Calculated properties

According to r²SCAN+U, Ac2CeRb3O6 (C2/m, monoclinic) has an electron DOS mass m_de of 0.67 m_e, a N_C (300 K) of 1.4e+19 per cm³, an energy distance to the next-lowest conduction band with the same spin orientation of 0.72 eV, an energy of the opposite-spin conduction band minimum above the CBM of 0.02 eV, a density of states effective mass of holes of 19 m_e and a hole effective density of states (Nv) at 300 K of 2e+21 per cm³.
According to DFT (r2SCAN), Fe3Mn2 (Cmme, orthorhombic) (remark: the magnetic order is undecided) has a magnetization M of 0.00 μB per atom.
According to r²SCAN+U, UMgCsF6 (Imma, orthorhombic) has a F 2p electron count per atom (filled states) of 5.7 and a barycentre of the filled part of the F 2p band referenced to the valence band edge E_v of -6.41 eV.
At the r²SCAN+rVV10 level, GaCa2SbSe5 (Cmc2_1, orthorhombic) (300 K) shows a lattice thermal conductivity along the a axis within a single 100 nm grain of 1.4 W/mK, a b-axis lattice thermal conductivity of a single 100 nm grain of 0.54 W/mK and a lattice contribution to the thermal conductivity along c within one grain of size 100 nm of 0.65 W/mK.
At the DFT (r2SCAN) level, Ti7HfBa8O24 (I4mm, tetragonal) shows a Ba 5p electron count per atom (filled states) of 5.9, a barycentre of the filled part of the Ba 5p band referenced to the valence band edge E_v of -10.25 eV, a Hf 5d electron count per atom (filled states) of 1.8, a barycentre of the filled part of the Hf 5d band referenced to the valence band edge E_v of -3.18 eV, a Ti 3d electron count per atom (filled states) of 2.0 and a barycentre of the filled part of the Ti 3d band referenced to the valence band edge E_v of -3.00 eV.
At the DFT (r2SCAN) level, Ni4SrBaGe2(0001) (P-6m2, hexagonal) (terminated by half a plane of Ba, with Ni beneath) shows an E_surf of 0.82 J/m2.
At the DFT (r2SCAN) level, a-Ti-Mo-Si-W (24 at.% Mo, 12 at.% Si and 6 at.% W, balance Ti) (remark: a learned potential made the glass; not converged) shows a Seebeck coefficient α (T = 300 K) of 0.1 μV/K.
At the r²SCAN+U level, OsFeBa2O6 (R-3m, rhombohedral) shows an iron electric field gradient (EFG) asymmetry parameter of 0.00.